We ran r²SCAN on NbPt2Cu in P4/mmm and found that its interband ε_2 averaged over 800–2500 nm is 36.